## trigonal La2PbBr2 in P-3m1, #164
r2SCAN+rVV10 shifted to the HSE06 gap results
computed onset above band gap: 0.34 eV
onset of direct absorption at 10 per μm: 0.99 eV
direct absorption at 589 nm: 24 per μm
efficiency of an ideal solar cell 0.5 μm thick by direct absorption: 10.8 %

## tetragonal AlScAg2Te4 in I-4, #82
r2SCAN+rVV10 shifted to the HSE06 gap results
computed onset above band gap: 0.35 eV
onset of direct absorption at 10 per μm: 2.62 eV
direct absorption at 589 nm: 0.00 per μm
efficiency of an ideal solar cell 0.5 μm thick by direct absorption: 10.3 %

## monoclinic Bi2SbS4I in C2/m, #12
r2SCAN shifted to the HSE06 gap + spin-orbit coupling results
computed onset above band gap: 0.43 eV
onset of direct absorption at 10 per μm: 1.37 eV
direct absorption at 589 nm: 30 per μm
efficiency of an ideal solar cell 0.5 μm thick by direct absorption: 8.9 %

## K3NpSb2Te6 in C2/m
r2SCAN+rVV10 shifted to the HSE06 gap results
computed onset above band gap: 0.22 eV
onset of direct absorption at 10 per μm: 2.28 eV
direct absorption at 589 nm: 0.19 per μm
efficiency of an ideal solar cell 0.5 μm thick by direct absorption: 17.5 %

## orthorhombic CrAg2BaS4 in I222, #23
r2SCAN shifted to the HSE06 gap results
computed onset above band gap: 0.22 eV
onset of direct absorption at 10 per μm: 1.34 eV
direct absorption at 589 nm: 14 per μm
efficiency of an ideal solar cell 0.5 μm thick by direct absorption: 17.1 %

## Ag2NiMn2S6 in C2/m
r2SCAN shifted to the HSE06 gap results
computed onset above band gap: 0.09 eV
onset of direct absorption at 10 per μm: 1.24 eV
direct absorption at 589 nm: 25 per μm
efficiency of an ideal solar cell 0.5 μm thick by direct absorption: 29.9 %

## PrBi2O4Br in P4/mmm
r2SCAN shifted to the HSE06 gap results
remark: 4f levels left out
computed onset above band gap: 0.92 eV
onset of direct absorption at 10 per μm: 4.10 eV
direct absorption at 589 nm: 0.00 per μm
efficiency of an ideal solar cell 0.5 μm thick by direct absorption: 3.2 %

## monoclinic AlLaSe2 in Pm, #6
r2SCAN shifted to the HSE06 gap results
computed onset above band gap: 0.70 eV
onset of direct absorption at 10 per μm: 1.61 eV
direct absorption at 589 nm: 34 per μm
efficiency of an ideal solar cell 0.5 μm thick by direct absorption: 11.2 %

## rhombohedral MgGeTe2 in R-3m, #166
r2SCAN+rVV10 shifted to the HSE06 gap results
computed onset above band gap: 1.24 eV
onset of direct absorption at 10 per μm: 1.98 eV
direct absorption at 589 nm: 17 per μm
efficiency of an ideal solar cell 0.5 μm thick by direct absorption: 5.5 %

## trigonal TaPaBaS6 in P-31c, #163
r2SCAN+rVV10 shifted to the HSE06 gap results
computed onset above band gap: 0.07 eV
onset of direct absorption at 10 per μm: 2.82 eV
direct absorption at 589 nm: 0.00 per μm
efficiency of an ideal solar cell 0.5 μm thick by direct absorption: 11.7 %

## monoclinic PmK3Sb2Te6 in C2/m, #12
r2SCAN+rVV10 shifted to the HSE06 gap results
remark: 4f levels left out
computed onset above band gap: 0.16 eV
onset of direct absorption at 10 per μm: 2.15 eV
direct absorption at 589 nm: 0.00 per μm
efficiency of an ideal solar cell 0.5 μm thick by direct absorption: 18.2 %

## Tl2HgSnTe4 in I-42m
r2SCAN shifted to the HSE06 gap + spin-orbit coupling results
computed onset above band gap: 0.48 eV
onset of direct absorption at 10 per μm: 1.41 eV
direct absorption at 589 nm: 28 per μm
efficiency of an ideal solar cell 0.5 μm thick by direct absorption: 7.1 %